Calculated properties

According to DFT-r2SCAN, the hafnium aluminum carbide HfAl4C4 (P-3m1) (remark: without LO-TO splitting) has a top zone-centre optical mode of 871 cm⁻¹.

At the DFT-r2SCAN level, Sc4SeS2 (R-3m) shows an absorption cross section per unit volume of a small sphere in water from 400 to 700 nm of 31 μm²/μm³ and an absorption cross section per unit volume of a small sphere in water from 700 to 1350 nm of 7.2 μm²/μm³.

At the MACE-MPA-0 (machine-learned potential) level, the Ba-Pt-Ir-Ga compound BaPtIrGa2 (I-4m2) shows an incompressibility of 68 GPa.

At the DFT-HSE06 level, SiNF (Pmn21) shows an optical dielectric constant of 2.80, a n of 1.67, a n_max − n_min of 0.191, a normal-incidence reflectance below the band gap of 0.063 and an electronic polarizability of 3.01 Å³ per formula unit.

According to DFT-r2SCAN, the Ag-Au compound Ag2Au (Cmcm) has an avg. Im ε_inter for λ from 800 to 2500 nm of 23.

At the DFT-HSE06 level, Ni on Sn's site in Tb3CuSnS7 (P63) (remark: 4f levels left out) shows a charge-state transition level (-/0) under the CBM of 2.53 eV, a charge-state transition level (2-/-) referenced to the VBM of 0.77 eV, a charge-state transition level (2-/-) under the CBM of 1.79 eV, a charge-state transition level (4-/2-) referenced to the VBM of 2.46 eV and a charge-state transition level (4-/2-) under the CBM of 0.11 eV.

According to r2SCAN+rVV10 shifted to the HSE06 gap, Rb2Ag2GeSe4 (Fddd) has a static index of refraction (electronic only) of 2.36, an optical dielectric constant of 5.58, a refractive index at a wavelength of 589 nm of 2.57, a double refraction at long wavelengths of 0.060, a birefringence at 589 nm of 0.164 and a direct optical absorption onset E_onset at 1 μm⁻¹ of 2.48 eV.

According to DFT-r2SCAN, KCr(SeO4)2 (C2/m) has an electric field gradient (EFG) Vzz at potassium nuclei of -2.11 ×10²¹ V/m², an EFG asymmetry parameter η at the K site of 0.11, an absolute value of the nuclear quadrupole coupling constant of potassium of 3.08 MHz, a highest-frequency K NQR line of 1.54 MHz, an electric field gradient (EFG) Vzz at chromium nuclei of -1.10 ×10²¹ V/m² and an EFG asymmetry parameter η at the Cr site of 0.73.

According to DFT-r2SCAN, the tungsten silicide W2Si (Fddd) has a volume per atom of 14.4 Å³ per atom.

At the DFT-r2SCAN level, the iridium antimonide IrSb2 (Pnnm) shows a density of states at the Fermi level with spin-orbit coupling of 0.30 per eV per atom.

According to phonons alone in r2SCAN, at 300 K, the Ca-Ru-Ga compound Ca2RuGa3 (P63/mmc) has a r2SCAN electron mean free path at 300 K, including any spin-orbit correction of 3.5 nm and a phonon-limited electrical resistivity at 300 K (r2SCAN, including any spin-orbit correction) of 60.82 uOhm cm.

According to DFT-r2SCAN, the Pd-Cu-Sn compound PdCuSn4 (I4/mcm) has a Sn 5p electron count per atom (filled states) of 2.5 and an EF-referenced center of mass of the occupied Sn 5p partial DOS of -3.68 eV.